B11 TiAg in P4/nmm, +0.8% [110] uniaxial strain by HLE17 (remark: doubtful) -> ⟨vF⟩ 2.614 10⁵ m/s
Mg3Y3AgCuZn in P-6 by DFT (r2SCAN) -> E_f -0.29 eV atom⁻¹